Calculated properties

Formula, Theory, Barrier height for holes going from the film to the substrate [eV], Barrier height for electrons going from the substrate to the film [eV]
ZrGeO₄ (001) [I4₁/a]/MgSb₂O₆ (100) [P4₂/mnm] junction, r²SCAN+rVV10 with HSE06 band edges, 0.28, 2.83